Computed values

* FePt3 in Cmmm: r²SCAN plasma frequency 6.34 eV, Fermi-surface rms average of v$_F$ 5.75 ×10⁵ m/s, product of resistivity and mean free path 8.09 ×10⁻¹⁶ Ω m², minimum plasma energy ħω_p 5.74 eV, maximum plasma frequency 7.36 eV, ρλ product along the best axis 5.68 ×10⁻¹⁶ Ω m²
* cesium calcium mercury chloride CsCaHgCl$_5$ in C2/c, no. 15: r2SCAN+rVV10 energy above the ground-state hull 60 meV atom⁻¹, atomisation energy per atom 3.23 eV/atom, density 3.57 g/cm^3, formation energy with SOC -1.939 eV/atom
* TlCrGeSe$_3$ in P2$_1$/m, no. 11: r2SCAN+rVV10 Curie transition temperature 69 K, mean-field estimate of the ordering temperature 211 K, Weiss constant θ 211 K, bandwidth of spin-wave excitations 56 meV
* MoIr$_3$ on top of Ga$_2$AsSb(001): r²SCAN γ$_{int}$ 1.06 J/m^2
* CaAl12O19 in P63/mmc: r²SCAN nearest-neighbour Al–O distance 1.75 Å, nearest-neighbour Ca–O distance 2.70 Å
* zinc-blende BeS in F-43m: HSE06+D3 E$_{form}$ -1.22 eV/atom [measured: formation enthalpy -56.1 kcal/mol, or -1.22 eV/atom (298 K)]
* TbMoO4Cl in C2/m: r²SCAN electron effective mass along a direction 26° from [100] 1.2 mₑ, electron effective mass along [010] 1.4 mₑ, electron m* at 26° relative to the a–b plane normal 2.1 mₑ
* V-Ni-Ga compound V$_6$NiGa in Pm$\bar{3}$, no. 200: r²SCAN number of electrons in occupied 3d states per V atom 4.0, V 3d-band center vs. E$_F$ (occupied states) -1.67 eV, number of electrons in occupied 3d states per Ni atom 8.7, Ni 3d-band center vs. E$_F$ (occupied states) -2.67 eV, number of electrons in occupied 4s states per Ga atom 1.2, Ga 4s-band center vs. E$_F$ (occupied states) -7.55 eV
* HfAs$_8$O$_{18}$ in C2/c, no. 15, C substitutional on O, site 8f at 0.05 0.46 0.15: r2SCAN with HSE06 band edges charge-state transition level (+2/+4) referenced to the VBM 0.98 eV, charge-state transition level (+2/+4) under the CBM 4.16 eV, charge-state transition level (+1/+2) referenced to the VBM 1.67 eV, charge-state transition level (+1/+2) under the CBM 3.47 eV
* barium zinc hydride BaZnH$_4$ in I4$_1$/amd, no. 141: r²SCAN E$_{form}$ -0.41 eV/atom
* potassium barium hydride K$_5$BaH$_7$ in Cmcm, no. 63: r²SCAN E$_{form}$ -0.34 eV/atom
* titanium antimonide TiSb$_2$ in I4/mcm, no. 140: r²SCAN reflectivity (450 nm) 55 %, reflectivity (550 nm) 54 %, reflectivity (633 nm) 58 %, reflectivity (650 nm) 58 %
* C$_{10}$H$_{15}$ClN$_4$O$_4$ in P2$_1$, no. 4: r2SCAN+rVV10 Bader partial charge averaged over C sites 0.58 e, Bader partial charge averaged over H sites 0.10 e, Bader partial charge averaged over O sites -0.85 e, Bader partial charge averaged over N sites -0.91 e, Bader partial charge averaged over Cl sites -0.32 e
* lanthanum bismuth oxide LaBiO$_4$ in C2/c, no. 15, p-type conduction: r2SCAN + spin-orbit coupling (remark: The undoped crystal's own electrons and holes change the coefficient by 10 μV/K or more up to 10¹⁸ per cm³ at 900 K, and the second set's often at heavier doping and lower temperature too. Those values hang on the gap, and on giving electrons and holes the same relaxation time. r2SCAN usually makes a gap too narrow. HSE06 gives these bands a gap of 2.49 eV) Seebeck coefficient at 900 K and a carrier concentration of 1e+18 cm⁻³ 853 uV/K, Seebeck coefficient at 900 K and a carrier concentration of 1e+19 cm⁻³ 682 uV/K, Seebeck coefficient at 900 K and a carrier concentration of 1e+20 cm⁻³ 484 uV/K, Seebeck coefficient at 900 K and a carrier concentration of 1e+21 cm⁻³ 288 uV/K
* magnesium mercury lead sulfide MgHg$_2$Pb$_2$S$_5$ in Imm2, no. 44: PET-OMAD-S (machine-learned potential) V/N 28.0 Å³/atom
* CaLaRhPd in Amm2: r²SCAN ε″ (interband, 0.5 eV) 44, ε″ (interband, 0.75 eV) 47, ε″ (interband, 1 eV) 42, ε″ (interband, 1.25 eV) 34, ε″ (interband, 1.5 eV) 21, ε″ (interband, 2 eV) 18